Simulation summary

## MnTiO$_{4}$ (Pmmm)
r2SCAN+U results
formation energy from the elements: -2.55 eV atom⁻¹

## BaNiAsH (P4/nmm)
DFT-r2SCAN results
D$_{calc}$: 5.71 g/cm³
ΔE vs. competing phases: 16 meV per atom
cohesive energy of the solid: 3.69 eV atom⁻¹
DOS at the Fermi level: 0.43 per eV per atom